According to r2SCAN meta-GGA, Si–C glass (50 at.% Si and 50 at.% C, ρ = 2.617 g/cm³) (remark: a learned potential made the glass) has a static dielectric constant of 12.572. According to r2SCAN meta-GGA, H31N8O6Si55 glass (ρ = 1.809 g/cm³) (remark: a learned potential made the glass) has a static dielectric constant of 7.929. According to r2SCAN meta-GGA, Hf0.63Ti0.19Al0.18O1.91 glass (remark: a learned potential made the glass) has a static dielectric constant of 20.541. At the r2SCAN meta-GGA level, Hf0.52Al0.35Ti0.13O1.825 glass (remark: a learned potential made the glass) shows a static dielectric constant of 18.005. At the r2SCAN meta-GGA level, amorphous Ga63Al22Zn15 oxide (remark: a learned potential made the glass) shows a static dielectric constant of 10.820. According to r2SCAN meta-GGA, Zn0.49Ge0.22Hf0.17Sn0.12O1.51 glass (remark: a learned potential made the glass) has a static dielectric constant of 14.523. According to r2SCAN meta-GGA, amorphous C51Si49 at 2.469 g/cm³ (remark: a learned potential made the glass) has a static dielectric constant of 11.075. According to r2SCAN meta-GGA, In0.89Sn0.06Ga0.05O1.53 glass (remark: a learned potential made the glass) has a static dielectric constant of 16.706. According to r2SCAN meta-GGA, Ti0.53Si0.47O2 glass (remark: a learned potential made the glass) has a static dielectric constant of 9.746. At the r2SCAN meta-GGA level, amorphous Si57Ca43 oxynitride with 31% N (remark: a learned potential made the glass) shows a static dielectric constant of 10.006. According to r2SCAN meta-GGA, Ga21Ge34Se45 glass (remark: a learned potential made the glass) has a static dielectric constant of 17.384. At the r2SCAN meta-GGA level, Si0.65B0.17Al0.1Li0.08O1.745 glass (remark: a learned potential made the glass) shows a static dielectric constant of 4.321.